Calculated properties

[r2SCAN] Nb6V3O11 in P-3m1, trigonal: mass density = 6.47 g/cm^3, energy relative to competing phases = 23 meV/atom, crystal binding energy relative to isolated atoms = 6.61 eV per atom
[r2SCAN] LaCoNi4 in Cmmm, orthorhombic: mass density = 8.42 g/cm^3, energy relative to competing phases = 35 meV/atom, crystal binding energy relative to isolated atoms = 4.72 eV per atom, N(E_F) = 0.75 per eV per atom
[HSE06] NaAu in Fm-3m, cubic: mass density = 6.632 g/cm^3, mean nearest-neighbour distance = 3.020 Å, cell length a = 6.039 Å, Na-site bond length averaged over the 6 nearest neighbours = 3.020 Å
[PBEsol] AuNiS2 in P2/c: mass density = 8.089 g/cm^3, mean nearest-neighbour distance = 2.267 Å, cell length a = 6.777 Å, b = 3.356 Å, c = 5.815 Å, lattice parameter β (conventional cell) = 96.84 degrees
[r2SCAN] Y7ZrW4N16 in Pm: mass density = 6.57 g/cm^3, energy relative to competing phases = 42 meV/atom, crystal binding energy relative to isolated atoms = 6.56 eV per atom, N(E_F) = 0.20 per eV per atom
[r2SCAN] Zn3WO6 in P1, triclinic: mass density = 6.78 g/cm^3, energy relative to competing phases = 55 meV/atom, crystal binding energy relative to isolated atoms = 4.83 eV per atom
[r²SCAN+rVV10] silicon zirconium oxynitride glass (Si0.93Zr0.07O1.455N0.364) (remark: a learned potential made the glass; the cells have voids): ρ = 2.60 g/cm^3
[r2SCAN] Y4HgMo3O16 in P2/c, monoclinic: mass density = 5.88 g/cm^3, energy relative to competing phases = 19 meV/atom, crystal binding energy relative to isolated atoms = 6.09 eV per atom
[r²SCAN+rVV10] Zn0.4Sn0.31Al0.19Ga0.1O1.45 glass (remark: a learned potential made the glass): ρ = 5.53 g/cm^3
[r²SCAN+rVV10] Se0.57Sb0.38S0.05 glass: ρ = 5.150 g/cm^3, average bond length = 2.630 Å, formation energy per atom = -0.174 eV per atom
[r²SCAN+rVV10] amorphous Si22Te78 oxide (remark: a learned potential made the glass): ρ = 5.012 g/cm^3, Young's modulus = 51.847 GPa, average coordination number of the cations = 4.075, average bond length = 1.894 Å, formation energy per atom = -1.481 eV per atom
[r2SCAN] DyCo2SiB in P4/mmm, tetragonal: mass density = 8.12 g/cm^3, energy relative to competing phases = 63 meV/atom, N(E_F) = 0.41 per eV per atom